First-principles data

Nb2WMoC4 (P3m1)
functional: HSE06
calculated band gap: 0.0 eV

Ta2FePt9 (P4/mmm)
functional: r2SCAN
calculated band gap: 0.0 eV

Ta2TeSe3 (P-6m2)
functional: HSE06
calculated band gap: 0.0 eV

Mg3Zn2Se5 (I-4m2), +3% uniaxial strain along [110], other dimensions held
functional: HSE06
calculated band gap: 2.8 eV